Computed values

When rock-salt EuSe (Fm-3m) is calculated with DFT (LDA), the net magnetic moment is 6.9 μB per formula unit.
We ran DFT-r2SCAN on CdBeSi2N4 (I-4) and found that its net magnetic moment is 0.00 μB per formula unit.
When Sc2V3Si3 (Amm2) is calculated with DFT-PBE, the net magnetic moment is 0.22 μB per formula unit.
We ran r²SCAN+rVV10 on KPb4S5 (I4/m) and found that its net magnetic moment is 0.00 μB per formula unit.